Simulation summary

Fe4Ti2ZrAs4 (Pm, monoclinic) was studied in r2SCAN, where its magnetization M equals 0.0 μ_B/atom.
Within r2SCAN, NiV6Sb (Pm-3, cubic) is found to have a magnetization M of 0.5 μ_B/atom.
Within r2SCAN+rVV10, BiCu2BaSb (P4/nmm, tetragonal) is found to have a magnetization M of 0.0 μ_B/atom.
BaGeN2 (Cmce, orthorhombic) was studied in r2SCAN, where its magnetization M equals 0.0 μ_B/atom.
Within r2SCAN, Co2VSi (Fm-3m) is found to have a magnetization M of 0.8 μ_B/atom.
NiMg6O8 (Fm-3m, cubic) was studied in r2SCAN+U, where its magnetization M equals 0.0 μ_B/atom.
TaS (P-6m2, hexagonal) was studied in PBEsol, where its magnetization M equals 0.0 μ_B/atom.
Within r2SCAN, Ga2ZnLu2O7 (P6_3mc, hexagonal) is found to have a magnetization M of 0.0 μ_B/atom.
CuNi2Fe (P4/mmm, tetragonal) was studied in r2SCAN, where its magnetization M equals 1.0 μ_B/atom.
IrCuO4 (I4_1md, tetragonal) was studied in r2SCAN, where its magnetization M equals 0.0 μ_B/atom.
Lu2Mn2O3Se2 (I4/mmm) was studied in r2SCAN (remark: not the ground state), where its magnetization M equals 1.1 μ_B/atom.
Within r2SCAN+U, MnFeP2O8 (Pmn2_1, orthorhombic) is found to have a magnetization M of 0.0 μ_B/atom.
Sc2ErLaO6 (Pmc2_1, orthorhombic) was studied in r2SCAN (remark: 4f moments left out), where its magnetization M equals 0.0 μ_B/atom.
Within r2SCAN, RuCo8S8 (Fm-3m, cubic) is found to have a magnetization M of 0.0 μ_B/atom.
Within WC, Co5Ni3 (Cmmm) (+2.25% uniaxial strain along [100]) is found to have a magnetization M of 1.3 μ_B/atom.
Within r2SCAN, Ti2ScN2 (Immm, orthorhombic) is found to have a magnetization M of 0.0 μ_B/atom.